compound, symmetry, functional, bulk modulus [GPa]
rhombohedral NaPF₆ (sodium hexafluorophosphate), #148, DFT (PBE), 8